Calculated properties

When Li2Ni2CoO5 (C2/m) is calculated with PBEsol, harmonic, the lowest optical phonon at Γ (negative if imaginary) by PBEsol is 174 cm⁻¹, the highest phonon at Γ without the LO shift by PBEsol is 549 cm⁻¹, the lowest phonon among the waves that double the cell (negative if imaginary) by PBEsol is 84 cm⁻¹, the most imaginary phonon (negative, or 0 if there is none) by PBEsol is 0 cm⁻¹, the top of the phonon spectrum by PBEsol is 569 cm⁻¹ and the mean phonon frequency by PBEsol is 346 cm⁻¹. When BiTaS2 (P6_3/mmc) (element: Bi) is calculated with PBEsol, harmonic, the lowest optical phonon at Γ (negative if imaginary) by PBEsol is 12 cm⁻¹, the highest phonon at Γ without the LO shift by PBEsol is 386 cm⁻¹, the lowest phonon among the waves that double the cell (negative if imaginary) by PBEsol is 6 cm⁻¹, the most imaginary phonon (negative, or 0 if there is none) by PBEsol is 0 cm⁻¹, the top of the phonon spectrum by PBEsol is 386 cm⁻¹ and the mean phonon frequency by PBEsol is 206 cm⁻¹. We ran PBEsol, harmonic on AlCmO3 (R-3c) and found that its lowest optical phonon at Γ (negative if imaginary) by PBEsol is 38 cm⁻¹, its highest phonon at Γ without the LO shift by PBEsol is 744 cm⁻¹, its lowest phonon among the waves that double the cell (negative if imaginary) by PBEsol is 51 cm⁻¹, its most imaginary phonon (negative, or 0 if there is none) by PBEsol is 0 cm⁻¹, its top of the phonon spectrum by PBEsol is 746 cm⁻¹ and its mean phonon frequency by PBEsol is 365 cm⁻¹. We ran PBEsol, harmonic on CaBe3Zn (I4mm) and found that its lowest optical phonon at Γ (negative if imaginary) by PBEsol is 105 cm⁻¹, its highest phonon at Γ without the LO shift by PBEsol is 571 cm⁻¹, its lowest phonon among the waves that double the cell (negative if imaginary) by PBEsol is -131 cm⁻¹, its most imaginary phonon (negative, or 0 if there is none) by PBEsol is -131 cm⁻¹ and its top of the phonon spectrum by PBEsol is 576 cm⁻¹.